Formula  Symmetry  Method  Remark  Result
C12H10CdN2O8  No. 13  r2SCAN+rVV10  -  V/N 10 Å^3/atom
Ba2Mg3GaGe4  No. 115  r²SCAN  metallic, and in good metals electrons carry most of the heat  bulk/shear modulus ratio 1.82; longitudinal sound velocity 4.18 km/s; S-wave velocity VS 2.35 km/s; average speed of sound 2.62 km/s; θD 269 K; theoretical minimum κL 0.59 W/(m·K)